{"compound": "AlAu6Sc5", "space_group": "No. 71", "method": "r2SCAN", "imaginary part of the interband dielectric function at 0.5 eV": 96, "imaginary part of the interband dielectric function at 0.75 eV": 60, "imaginary part of the interband dielectric function at 1 eV": 37, "imaginary part of the interband dielectric function at 1.25 eV": 20, "imaginary part of the interband dielectric function at 1.5 eV": 12, "imaginary part of the interband dielectric function at 2 eV": 9.5}